Computed values

Within r²SCAN with HSE06 band edges, a NbPd$_{3}$/β-Ga$_{2}$O$_{3}$(001) Schottky junction (remark: this method failed its lab check) is found to have an electron barrier of 0.50 eV and a hole barrier of 3.69 eV.
Fe(100)/Ba$_{2}$ZnN$_{2}$(001) was studied in r²SCAN+rVV10 with HSE06 band edges (remark: this method failed a lab check: a barrier's change between two metals on one substrate), where its electron barrier equals 0.08 eV and its hole barrier equals 1.10 eV.
Within r²SCAN+rVV10 with HSE06 band edges, Pm-3m TmIn3(100) on Pa-3 ZnSe2(100) (remark: this method failed a lab check: a barrier's change between two metals on one substrate; 4f levels left out) is found to have an electron barrier of 0.93 eV and a hole barrier of 0.72 eV.
ScSi(010)/trigonal La$_{2}$O$_{3}$(01-11) was studied in r²SCAN+rVV10 with HSE06 band edges (remark: this method failed a lab check: a barrier's change between two metals on one substrate), where its electron barrier equals 0.58 eV and its hole barrier equals 4.70 eV.
Within r²SCAN+rVV10 with HSE06 band edges, RuO$_{2}$(110)/tetragonal PbTiO$_{3}$(100) (remark: this method failed a lab check: a barrier's change between two metals on one substrate) is found to have an electron barrier of 1.58 eV and a hole barrier of 1.28 eV.
V$_{3}$Ge(100)/Nd$_{2}$O$_{3}$(0001), coincidence cell 2 was studied in r²SCAN+rVV10 with HSE06 band edges (remark: this method failed a lab check: a barrier's change between two metals on one substrate; 4f levels left out), where its electron barrier equals 1.35 eV and its hole barrier equals 3.92 eV.
Within r²SCAN+rVV10 with HSE06 band edges, the interface between TiN(001) and corundum-type In$_{2}$O$_{3}$(0001) is found to have an electron barrier of -1.37 eV.
Within r²SCAN+rVV10 with HSE06 band edges, Mo(100)/Na$_{3}$OCl(100) (remark: this method failed a lab check: a barrier's change between two metals on one substrate) is found to have an electron barrier of -0.0221 eV and a hole barrier of 3.68 eV.
Ni$_{2}$Si(101)/Dy$_{2}$O$_{3}$(110) was studied in r²SCAN+rVV10 with HSE06 band edges (remark: this method failed a lab check: a barrier's change between two metals on one substrate; 4f levels left out), where its electron barrier equals 2.12 eV and its hole barrier equals 3.37 eV.
Within r²SCAN+rVV10 with HSE06 band edges, Sr(10-10)/Sr$_{3}$SiO(010) (remark: this method failed a lab check: a barrier's change between two metals on one substrate) is found to have an electron barrier of 0.411 eV and a hole barrier of 0.272 eV.
Fm-3m TaN(100) on P4/mbm RbAlF4(100), fit 2 was studied in r²SCAN+rVV10 with HSE06 band edges (remark: this method failed a lab check: a barrier's change between two metals on one substrate), where its electron barrier equals 1.79 eV and its hole barrier equals 7.87 eV.
amorphous Nd$_{2}$O$_{3}$/ML MoTe$_{2}$ was studied in r²SCAN with hybrid band edges (remark: a learned potential made the glass; this method failed its lab check; 4f levels left out), where its electron barrier equals 2.948 eV and its hole barrier equals 0.632 eV.
Mg(0001)/FeAs$_{2}$(010) was studied in r²SCAN+rVV10 with HSE06 band edges (remark: this method failed a lab check: a barrier's change between two metals on one substrate), where its electron barrier equals 0.401 eV and its hole barrier equals 0.922 eV.
Within r²SCAN with HSE06 band edges, a Zr$_{3}$Si$_{2}$/Si(001) Schottky junction, with O segregated at the interface (remark: this method failed its lab check) is found to have an electron barrier of 0.18 eV and a hole barrier of 0.93 eV.
Within r²SCAN+rVV10 with HSE06 band edges, the interface between RuAl(110) and LaAlO$_{3}$(11−20) is found to have an electron barrier of 1.51 eV.
Within r²SCAN with hybrid band edges, amorphous Si$_{0.9}$Al$_{0.1}$O$_{1.95}$/GaN (remark: a learned potential made the glass; this method failed a lab check: barrier for electrons) is found to have an electron barrier of 4.365 eV.